{"formula": "Ta₄NiTe₄", "sg": "Pbam, No. 55", "xc": "r²SCAN+rVV10", "E_above_hull [meV atom⁻¹]": 0.0, "cohesion energy [eV per atom]": 5.75, "DOS at E_F [per eV per atom]": 0.74, "γ_band [mJ/(mol K²)]": 15.75, "mass density [g/cm^3]": 9.28, "formation energy with SOC [eV per atom]": -0.388}
{"formula": "body-centered cubic Mg", "xc": "DFT-r2SCAN", "E_above_hull [meV atom⁻¹]": 29, "cohesion energy [eV per atom]": 1.68, "DOS at E_F [per eV per atom]": 0.38, "γ_band [mJ/(mol K²)]": 0.90, "mass density [g/cm^3]": 1.79, "measured": "Mg (P63/mmc): Sommerfeld coefficient = 1.32 mJ/(mol K²) (low-temperature calorimetry), density = 1.738 g/cm³ (near STP); Mg (hcp, P63/mmc): cohesive energy = 146 kJ/mol (0 K)"}
{"formula": "2H-Au", "xc": "DFT-r2SCAN", "E_above_hull [meV atom⁻¹]": 7, "cohesion energy [eV per atom]": 3.42, "DOS at E_F [per eV per atom]": 0.28, "γ_band [mJ/(mol K²)]": 0.66, "mass density [g/cm^3]": 18.61, "formation energy with SOC [eV per atom]": 0.008, "measured": "Au (Fm-3m): cohesive energy = 88 kcal/mol (sublimation enthalpy), Sommerfeld coefficient = 0.71 mJ/(mol K²); Au (native gold, Fm-3m): density = 19.3 g/cm³"}
{"formula": "PtIr₂Rh", "sg": "R3m, No. 160", "xc": "DFT-r2SCAN", "E_above_hull [meV atom⁻¹]": 29, "cohesion energy [eV per atom]": 6.34, "DOS at E_F [per eV per atom]": 1.15, "γ_band [mJ/(mol K²)]": 10.88, "mass density [g/cm^3]": 19.73, "formation energy with SOC [eV per atom]": 0.001}
{"formula": "Y3Ir2Ge4", "sg": "C2/m", "xc": "DFT-r2SCAN", "E_above_hull [meV atom⁻¹]": 45, "cohesion energy [eV per atom]": 5.59, "DOS at E_F [per eV per atom]": 0.43, "γ_band [mJ/(mol K²)]": 9.18, "mass density [g/cm^3]": 8.78, "formation energy with SOC [eV per atom]": -0.904}
{"formula": "Ga₃IrMg₃Ge₂", "sg": "P6̄2m, No. 189", "xc": "DFT-r2SCAN", "E_above_hull [meV atom⁻¹]": 39, "cohesion energy [eV per atom]": 3.50, "DOS at E_F [per eV per atom]": 0.38, "γ_band [mJ/(mol K²)]": 8.10, "mass density [g/cm^3]": 6.53, "formation energy with SOC [eV per atom]": -0.320}
{"formula": "Sm₂Li₂Ge₃", "sg": "Cmcm, No. 63", "xc": "DFT-r2SCAN", "E_above_hull [meV atom⁻¹]": 0.0, "DOS at E_F [per eV per atom]": 0.18, "γ_band [mJ/(mol K²)]": 2.94, "mass density [g/cm^3]": 6.35}
{"formula": "ZnCa", "sg": "Pnma, No. 62", "xc": "DFT-r2SCAN", "E_above_hull [meV atom⁻¹]": 0.0, "cohesion energy [eV per atom]": 2.03, "DOS at E_F [per eV per atom]": 0.67, "γ_band [mJ/(mol K²)]": 3.16, "mass density [g/cm^3]": 3.33, "measured": "ZnCa (CrB type, Cmcm): density = 3.23 g/cm³ (X-ray density, X-ray diffraction)"}
{"formula": "Sc₈P₃NSe₃", "sg": "R3̄m, No. 166", "xc": "DFT-r2SCAN", "E_above_hull [meV atom⁻¹]": 114, "cohesion energy [eV per atom]": 5.32, "DOS at E_F [per eV per atom]": 0.53, "γ_band [mJ/(mol K²)]": 18.8, "mass density [g/cm^3]": 3.95}
{"formula": "V4WMn5", "sg": "P4/mmm", "xc": "DFT-r2SCAN", "E_above_hull [meV atom⁻¹]": 61, "cohesion energy [eV per atom]": 4.40, "DOS at E_F [per eV per atom]": 0.60, "γ_band [mJ/(mol K²)]": 14.2, "mass density [g/cm^3]": 8.30, "formation energy with SOC [eV per atom]": -0.121}
{"formula": "Bi₂Sn₃PtCa₃", "sg": "P6̄2m, No. 189", "xc": "r²SCAN+rVV10", "E_above_hull [meV atom⁻¹]": 71, "cohesion energy [eV per atom]": 3.84, "DOS at E_F [per eV per atom]": 0.40, "γ_band [mJ/(mol K²)]": 8.55, "mass density [g/cm^3]": 7.32, "formation energy with SOC [eV per atom]": -0.693}
{"formula": "Hf₂ScCe₃P₆", "sg": "C2/m, No. 12", "xc": "DFT-r2SCAN", "E_above_hull [meV atom⁻¹]": 18, "cohesion energy [eV per atom]": 5.72, "DOS at E_F [per eV per atom]": 0.70, "γ_band [mJ/(mol K²)]": 19.8, "mass density [g/cm^3]": 6.47, "formation energy with SOC [eV per atom]": -1.632}
{"formula": "Cr₂MnBiO₈", "sg": "Cmmm, No. 65", "xc": "r²SCAN+U", "E_above_hull [meV atom⁻¹]": 100, "DOS at E_F [per eV per atom]": 0.18, "γ_band [mJ/(mol K²)]": 5.0, "mass density [g/cm^3]": 6.52, "formation energy with SOC [eV per atom]": -1.688}
{"formula": "MnFe3Rh4", "sg": "P4/mmm", "xc": "DFT-r2SCAN", "E_above_hull [meV atom⁻¹]": 0.0, "cohesion energy [eV per atom]": 5.18, "DOS at E_F [per eV per atom]": 0.33, "γ_band [mJ/(mol K²)]": 6.24, "mass density [g/cm^3]": 9.66}
{"formula": "Y4As3S", "sg": "I4/mmm", "xc": "DFT-r2SCAN", "E_above_hull [meV atom⁻¹]": 0.0, "cohesion energy [eV per atom]": 5.48, "DOS at E_F [per eV per atom]": 0.21, "γ_band [mJ/(mol K²)]": 3.92, "mass density [g/cm^3]": 5.34}
{"formula": "GaPd₆Ni", "sg": "Cmmm, No. 65", "xc": "DFT-r2SCAN", "E_above_hull [meV atom⁻¹]": 44, "cohesion energy [eV per atom]": 4.24, "DOS at E_F [per eV per atom]": 0.61, "γ_band [mJ/(mol K²)]": 11.44, "mass density [g/cm^3]": 11}
{"formula": "RhPt₂CuO₆", "sg": "Cmmm, No. 65", "xc": "DFT-r2SCAN", "E_above_hull [meV atom⁻¹]": 81, "cohesion energy [eV per atom]": 4.44, "DOS at E_F [per eV per atom]": 0.35, "γ_band [mJ/(mol K²)]": 8.3, "mass density [g/cm^3]": 9.77, "formation energy with SOC [eV per atom]": -0.680}
{"formula": "Pd₁₂Zr₃Hf", "sg": "P4/mmm, No. 123", "xc": "DFT-r2SCAN", "E_above_hull [meV atom⁻¹]": 25, "cohesion energy [eV per atom]": 5.37, "DOS at E_F [per eV per atom]": 0.25, "γ_band [mJ/(mol K²)]": 9.6, "mass density [g/cm^3]": 11.27, "formation energy with SOC [eV per atom]": -0.829}
{"formula": "AgIr₃Y₄", "sg": "R3̄m, No. 166", "xc": "DFT-r2SCAN", "E_above_hull [meV atom⁻¹]": 0.0, "cohesion energy [eV per atom]": 5.86, "DOS at E_F [per eV per atom]": 0.47, "γ_band [mJ/(mol K²)]": 8.88, "mass density [g/cm^3]": 10.44, "formation energy with SOC [eV per atom]": -0.747}
{"formula": "MoNb₄S₈", "sg": "P6₃/mmc, No. 194", "xc": "DFT-r2SCAN", "E_above_hull [meV atom⁻¹]": 9, "cohesion energy [eV per atom]": 5.48, "DOS at E_F [per eV per atom]": 0.13, "γ_band [mJ/(mol K²)]": 4.0, "mass density [g/cm^3]": 5.03}
{"formula": "Ni₂Mg₂La", "sg": "I4/mmm, No. 139", "xc": "DFT-r2SCAN", "E_above_hull [meV atom⁻¹]": 46, "cohesion energy [eV per atom]": 3.50, "DOS at E_F [per eV per atom]": 0.59, "γ_band [mJ/(mol K²)]": 6.90, "mass density [g/cm^3]": 5.20}
{"formula": "Ni₃Mn₂SbP₆O₂₄", "sg": "P1, No. 1", "xc": "r²SCAN+U", "E_above_hull [meV atom⁻¹]": 118, "DOS at E_F [per eV per atom]": 0.05, "γ_band [mJ/(mol K²)]": 4.0, "mass density [g/cm^3]": 3.77, "formation energy with SOC [eV per atom]": -2.020}
{"formula": "Hf2ZrAlN", "sg": "Cmcm", "xc": "DFT-r2SCAN", "E_above_hull [meV atom⁻¹]": 1, "cohesion energy [eV per atom]": 6.42, "DOS at E_F [per eV per atom]": 0.47, "γ_band [mJ/(mol K²)]": 5.55, "mass density [g/cm^3]": 9.62, "formation energy with SOC [eV per atom]": -1.067}
{"formula": "BiAu₂Mg₃", "sg": "P4/mmm, No. 123", "xc": "DFT-r2SCAN", "E_above_hull [meV atom⁻¹]": 62, "cohesion energy [eV per atom]": 2.81, "DOS at E_F [per eV per atom]": 0.30, "γ_band [mJ/(mol K²)]": 4.26, "mass density [g/cm^3]": 9.09, "formation energy with SOC [eV per atom]": -0.433}